DFT results

| crystal | symmetry | theory | remark | net moment per formula unit [μB] |
|---|---|---|---|---|
| RuHCl5 | C2/c | r2SCAN+rVV10 | - | 0.00 |
| monoclinic La$_{2}$MgPdO$_{6}$ | P2$_{1}$/c | DFT-r2SCAN | - | 0.00 |
| monoclinic BiSe$_{2}$ | C2/m | r2SCAN+D4 | - | 0.00 |
| Ba3Zn2O5 | Ccce | DFT-r2SCAN | - | 0.00 |
| tetragonal Ca$_{2}$AsN | I4/mmm | DFT-r2SCAN | - | 0.00 |
| tetragonal MgZrAg | P4/nmm | DFT-r2SCAN | - | 0.00 |
| monoclinic Co$_{2}$AlNi$_{2}$ | C2/m | DFT-PBEsol | another spin order may be lower | 3.24 |
| BaSrP₂O₇ | #36 | r2SCAN+rVV10 | - | 0.00 |